{"formula": "MoReOs₆", "sg": "P6̄m2, no. 187", "xc": "r2SCAN", "cell volume (8 atoms) [Å³]": 114.0}
{"formula": "hexagonal MnPtGa", "sg": "P63/mmc", "xc": "vdW-DF3-opt2", "cell volume (6 atoms) [Å³]": 88.20}
{"formula": "Cd₃HgSTe₃", "sg": "P3m1, no. 156", "xc": "HISS+SOC", "cell volume [Å³]": 256.8, "number of formula units Z": 1}
{"formula": "CaBiO3", "sg": "R3", "xc": "PBEsol", "cell volume (hexagonal axes, Z = 6) [Å³]": 441.0}
{"formula": "Ca₂Mg₁₅In₂", "sg": "R3̄m, no. 166", "xc": "r2SCAN", "cell volume (hexagonal axes, 57 atoms) [Å³]": 1408}
{"formula": "RbKAu₄P₂", "sg": "I4̄, no. 82", "xc": "LDA", "cell volume [Å³]": 467.4, "number of formula units Z": 2}
{"formula": "Mg₄ZnO₅", "sg": "I4/m, no. 87", "xc": "SevenNet-l3i5 (machine-learned potential)", "cell volume (20 atoms) [Å³]": 195.3}
{"formula": "InGaAl2N4", "sg": "Pm", "xc": "PBE", "cell volume [Å³]": 97.15, "number of atoms in the cell": 8}
{"formula": "Ir₂MoO₇", "sg": "P2₁/c, no. 14", "xc": "r2SCAN+rVV10", "cell volume [Å³]": 457.2, "number of atoms in the cell": 40}
{"formula": "Au₅VO₄", "sg": "P1̄, no. 2", "xc": "r2SCAN+U", "cell volume (80 atoms) [Å³]": 1268}
{"formula": "Ti3Ir2PdGaAl2", "sg": "Amm2", "xc": "PBEsol", "cell volume (18 atoms) [Å³]": 269.5, "volume per atom [Å³]": 14.97}
{"formula": "Fe3Ni5", "sg": "P4/mmm", "xc": "EAM (force field)", "cell volume (Z = 1) [Å³]": 89.54}
{"formula": "InGaBP₃", "sg": "Imm2, no. 44", "xc": "LDA", "cell volume [Å³]": 217.6, "number of formula units Z": 2, "volume per atom [Å³]": 18.13}
{"formula": "Pb₂Si₃Ge₃", "sg": "Cm, no. 8", "xc": "PET-OMAD-S (machine-learned potential)", "cell volume [Å³]": 407.3, "number of atoms in the cell": 16, "volume per atom [Å³]": 25.46}
{"formula": "Zr14C10O2N3", "sg": "P-3m1", "xc": "r2SCAN", "cell volume (Z = 1) [Å³]": 369.2}
{"formula": "TlInSe2", "sg": "I4/mcm", "xc": "r2SCAN", "cell volume [Å³]": 461.1, "number of atoms in the cell": 16}
{"formula": "Gadox (GOS)", "xc": "PBEsol", "cell volume [Å³]": 83.25, "number of formula units Z": 1}
{"formula": "delafossite CuRhO2", "sg": "R-3m", "xc": "PET-MAD-S 1.6 (machine-learned potential)", "cell volume (hexagonal axes, 12 atoms) [Å³]": 140.5, "volume per atom [Å³]": 11.70}
{"formula": "uranium monosilicide", "sg": "Pnma, no. 62", "xc": "r2SCAN", "cell volume (Z = 4) [Å³]": 176.2, "volume per atom [Å³]": 22.03}
{"formula": "ScPdAg", "sg": "I4mm, no. 107", "xc": "r2SCAN", "cell volume (Z = 2) [Å³]": 106.0}
{"formula": "CaNiZn2", "sg": "Cmcm", "xc": "r2SCAN", "cell volume [Å³]": 287.2, "number of formula units Z": 4, "volume per atom [Å³]": 17.95}
{"formula": "Nb2NiAl3", "sg": "R-3m", "xc": "TM", "cell volume (hexagonal axes, 18 atoms) [Å³]": 263.8}
{"formula": "CaYAg₂Sn₂", "sg": "P3̄m1, no. 164", "xc": "r2SCAN", "cell volume (6 atoms) [Å³]": 147.4}
{"formula": "BaSrSnTe₃", "sg": "C2/m, no. 12", "xc": "MACE-MPA-0 (machine-learned potential)", "cell volume (24 atoms) [Å³]": 929.4}
{"formula": "Y₂Si₃", "sg": "Amm2, no. 38", "xc": "r2SCAN+rVV10", "cell volume (30 atoms) [Å³]": 609.9, "volume per atom [Å³]": 20.33}
{"formula": "Ag6AsPS6", "sg": "R3", "xc": "r2SCAN", "cell volume (hexagonal axes, Z = 3) [Å³]": 899.1}
{"formula": "Ti₂CoRuGe₂", "sg": "Pmc2₁, no. 26", "xc": "PET-OMat-S (machine-learned potential)", "cell volume (12 atoms) [Å³]": 175.8, "volume per atom [Å³]": 14.65}
{"formula": "Gd₂₄ScGa₇O₄₈", "sg": "Cm, no. 8", "xc": "r2SCAN", "cell volume (Z = 2) [Å³]": 2226}
{"formula": "SrMg5In6", "sg": "Cmmm", "xc": "r2SCAN", "cell volume [Å³]": 585.6, "number of formula units Z": 2}
{"formula": "Y₂CoGa₂", "sg": "C2/m, no. 12", "xc": "r2SCAN", "cell volume (20 atoms) [Å³]": 412.8}
{"formula": "CoTa2", "sg": "Fm-3m", "xc": "EAM (force field)", "cell volume [Å³]": 203.3, "number of atoms in the cell": 12}
{"formula": "KGaGeO4", "sg": "I-4", "xc": "PBEsol", "cell volume (Z = 6) [Å³]": 686.7}